Computed values

Formula, Space group, System, Functional, Vacuum work function [eV], experiment
KBi2, Fd-3m, (311) surface, r²SCAN+rVV10, 3.32, -
HfZr3NbN5, I4mm, "(110) surface, 4.5 Å film", PBEsol, 2.78, -
Cd2Sn2Sb3P(110) slab, C2, terminated by Sb over Cd, r²SCAN+rVV10, 4.11, -
Ti4Ta2C5, C2/m, "(10-1) surface, ending in Ta over Ti4C5", r2SCAN, 3.76, -
SrMo6Se4S4(011) slab, P1, terminated by S over half a plane of Se and Mo, r2SCAN, 5.17, -
potassium copper zirconium selenide (KCuZrSe3), Cmcm, "(011) surface, terminated by Cu over 2 Se", r2SCAN, 4.51, -
calcium nickel phosphide (CaNi2P4), Fddd, "(010) surface, 4.6 Å thick", r²SCAN+rVV10, 4.13, -
cobalt zinc germanide (Co2ZnGe), P4/mmm, "(110) surface, 6.0 Å thick", PBEsol, 4.85, -
Y6P2Se3S(11-2) slab, C2/m, terminated by Y6P2Se3S over Y6P2Se3S, r2SCAN, 2.56, -
Sc-Zr-Al compound ScZr2Al, I4/mmm, (112) surface, r2SCAN, 3.96, -
Mg4CuIn, C2/c, "(001) surface, 9.9 Å film", PBEsol, 3.61, -
RuB2-type OsB2(010) slab, -, terminated by half a plane of Os over B, r2SCAN, 4.26, -
Th3GeSi, Cmmm, (021) surface, r2SCAN, 3.57, -
CdMo6S8, R-3, "(01-12) surface, ending in S over S and Mo", r2SCAN, 5.36, -
yttrium selenide (YSe5), Cmcm, (011) surface, r²SCAN+D4, 5.37, -
ErMg2 Laves phase(10-10) slab, -, terminated by half a plane of Mg over 2 Mg and Er2Mg, r2SCAN, 3.60, -
alpha-B, R-3m, (02-21) surface, r2SCAN, 5.13, "B (phase not stated): work function 4.6 eV (mean of literature values, surface cleanliness less certain)"
Mn-Al compound MnAl10, Fd-3m, "(100) surface, terminated by 4 Al over Al", r2SCAN, 4.25, -
RhSi, Pnma, "(001) surface, ending in Si over Rh", r2SCAN, 4.79, -
V-W compound V2W5, -, "(001) thin film, ≈14-Å-thick layer, film plane {310} in the underlying cubic frame, outermost W exchanged for Ta", HSE06, 3.68, -
Tb-Ni-In compound Tb2Ni2In, Cmmm, "(001) surface, terminated by half a plane of Tb over Ni2In", r2SCAN, 3.05, -
thorium aluminum hydride (Th2AlH4), I4/mcm, "(110) surface, terminated by half a plane of H over Th", r2SCAN, 2.90, -
nickel germanide (Ni5Ge), C2/m, "(001) surface, terminated by Ge over Ni", r2SCAN, 4.80, -
FeB-type MnB, Pnma, (102) surface, r2SCAN, 4.60, -